Cu3PSb (space group P-6m2) / PET-MAD-S 1.6 (machine-learned potential) / cell volume V (Z = 1): 93.46 Å³
ZrP2O6F2 (space group P-3m1) / vdW-DF-cx / unit cell volume: 142.9 Å³ / number of atoms in the cell: 11